First-principles data

Compound & Symmetry & Theory & Result \\
\hline
SrTi2O5 & Pbam, orthorhombic & r2SCAN meta-GGA & cell volume V (32 atoms) 400.6 Å³; volume per atom 12.52 Å³ \\
Mg3Hf5ZrN3 & Cm & PET-OMAD-S (machine-learned potential) & cell volume V 404.4 Å³; number of formula units Z 2 \\